Computed values

According to r²SCAN, monoclinic MgCd2HgTe4 [#10] has a ΔHf of -0.4 eV atom⁻¹.
At the HSE06 level, trigonal HfMoInN [#164] shows a ΔHf of -0.5 eV atom⁻¹.
At the r²SCAN level, rhombohedral CaZrP2 [#166] shows a ΔHf of -1.5 eV atom⁻¹.
At the PBEsol level, rhombohedral LiVPb2O6 [#146] shows a ΔHf of -1.7 eV atom⁻¹.